Simulation summary

GaAl₆PAs₆ (Cm, monoclinic) by GFN1-xTB (tight binding) → unit-cell volume (Z = 2) 613.1 Å³
Mg2Zn4S3Te3 (P3m1) by PET-OMat-S (machine-learned potential) → volume of the conventional unit cell 310.5 Å³, number of atoms in the cell 12, volume per atom 25.88 Å³
LiCa₃OsO₆ (R3̄c, rhombohedral) by vdW-DF3-opt2 → unit cell volume (hexagonal axes) 790.0 Å³, number of formula units Z 6
KHF₂ (R3̄m, rhombohedral) by SevenNet-l3i5 (machine-learned potential) → volume of the conventional unit cell (hexagonal axes, 12 atoms) 212.3 Å³
HoFe₂Ga₃ (Cmcm, orthorhombic) by DFT (PBE) → unit cell volume (Z = 4) 390.0 Å³
Ga₄B₂N₄AsP (Cm, monoclinic) by SCAN+rVV10 → unit cell volume (24 atoms) 283.8 Å³
La₂Ga₃Si (Pmm2, orthorhombic) by r2SCAN meta-GGA → volume of the conventional unit cell (Z = 1) 138.9 Å³
Na₃Tl₃Ga₂N₆ (P6̄, hexagonal) by DFT-LDA → volume of the conventional unit cell (Z = 1) 212.6 Å³
FeNi₂Te₃ (R3̄c, rhombohedral) by DFT (PBEsol) → cell volume (hexagonal axes) 621.9 Å³, number of atoms in the cell 36
CaNi2Sn2O7 (I4/mmm) by HSE06 hybrid DFT (remark: not the ground state) → unit cell volume 281.7 Å³, number of formula units Z 2, volume per atom 11.74 Å³
ordered YAl₀.₅In₀.₅Cl₄ (P1̄, triclinic) by r²SCAN+rVV10 → cell volume V 334.7 Å³, number of atoms in the cell 12, volume per atom 27.90 Å³
Cu₅Ge₂Te₇ (C2, monoclinic) by r²SCAN+rVV10 → cell volume 727.4 Å³, number of formula units Z 2, volume per atom 25.98 Å³